Simulation summary

Within r2SCAN+rVV10, CuSbSe₂ (Pm, no. 6) is found to have a cell volume V (4 atoms) of 98.76 Å³.
the vanadium ruthenium gallium silicide V₄Ru₈GaSi₃ (Pmmm, no. 47) was studied in r2SCAN, where its cell volume V equals 207.9 Å³, its number of atoms in the cell equals 16 and its volume per atom equals 13.00 Å³.
the copper iridium oxide CuIrO₂ (R3̄m, no. 166) was studied in r2SCAN, where its cell volume V (hexagonal axes) equals 146.6 Å³ and its number of formula units Z equals 3.
ScHfZr2N (Cmc21) was studied in PBE, where its cell volume V (20 atoms) equals 382.4 Å³.
Within PET-OMat-S (machine-learned potential), the zirconium niobium tungsten carbide Zr₂NbWC₄ (C2/m, no. 12) is found to have a cell volume V (Z = 2) of 189.6 Å³.
the cesium copper aluminum bromide Cs₂CuAlBr₆ (Fm3̄m, no. 225) was studied in r2SCAN, where its cell volume V equals 1175 Å³ and its number of formula units Z equals 4.
the lanthanum cadmium oxide La₂CdO₂ (I4/mmm, no. 139) was studied in vdW-DF-cx, where its cell volume V equals 221.2 Å³ and its number of atoms in the cell equals 10.
La2Ni2AsP (P-6m2) was studied in MACE-MPA-0 (machine-learned potential), where its cell volume V equals 120.0 Å³ and its number of formula units Z equals 1.
α-CsSb was studied in r2SCAN, where its cell volume V (Z = 8) equals 773.3 Å³ and its volume per atom equals 48.33 Å³.
La3Pt4Cu2 (C2/m) was studied in r2SCAN, where its cell volume V equals 394.2 Å³ and its number of atoms in the cell equals 18.
Within r2SCAN, the silver magnesium gallium oxide AgMg₂GaO₄ (I4̄2m, no. 121) is found to have a cell volume V of 202.0 Å³ and a number of atoms in the cell of 16.
HfTiGe2Si2 (F222) was studied in r2SCAN, where its cell volume V equals 381.2 Å³ and its number of atoms in the cell equals 24.
Within r2SCAN, the tantalum gallium phosphide TaGaP (P4/nmm, no. 129) is found to have a cell volume V of 95.06 Å³ and a number of formula units Z of 2.
the lead vanadium nitride Pb₃VN₃ (Cmcm, no. 63) was studied in PET-OMat-S (machine-learned potential), where its cell volume V (Z = 4) equals 546.0 Å³.
Within rSCAN, hexagonal TaB₂ is found to have a cell volume V (Z = 1) of 27.38 Å³ and a volume per atom of 9.127 Å³.
Within SevenNet-l3i5 (machine-learned potential), intermetallic PrNi₂In (Pmma, no. 51) is found to have a cell volume V (8 atoms) of 153.5 Å³ and a volume per atom of 19.19 Å³.